When BaInGa3 (I4mm, No. 107) is calculated with DFT (r2SCAN), the electrons per atom (filled shells, Ba 5p) is 5.9, the band centre from the Fermi level (filled shells, Ba 5p) is -13.87 eV, the electrons per atom (filled shells, In 5s) is 1.1, the band centre from the Fermi level (filled shells, In 5s) is -5.97 eV, the electrons per atom (filled shells, In 5p) is 2.3 and the band centre from the Fermi level (filled shells, In 5p) is -3.03 eV.

We ran DFT (r2SCAN) on Sc3Hg4Cd (R-3m, No. 166) and found that its electrons per atom (filled shells, Sc 3d) is 2.1, its band centre from the Fermi level (filled shells, Sc 3d) is -1.84 eV, its electrons per atom (filled shells, Hg 5d) is 9.9, its band centre from the Fermi level (filled shells, Hg 5d) is -7.93 eV, its electrons per atom (filled shells, Cd 4d) is 10 and its band centre from the Fermi level (filled shells, Cd 4d) is -9.39 eV.

When Sc4Ag3Sn (P4/mmm, No. 123) is calculated with DFT (r2SCAN), the electrons per atom (filled shells, Sc 3d) is 1.9, the band centre from the Fermi level (filled shells, Sc 3d) is -1.86 eV, the electrons per atom (filled shells, Ag 4d) is 9.7, the band centre from the Fermi level (filled shells, Ag 4d) is -5.35 eV, the electrons per atom (filled shells, Sn 5s) is 1.5 and the band centre from the Fermi level (filled shells, Sn 5s) is -7.99 eV.

We ran DFT (r2SCAN) on La2Ni2Si (Immm) and found that its electrons per atom (filled shells, Si 3p) is 3.0 and its band centre from the Fermi level (filled shells, Si 3p) is -2.83 eV.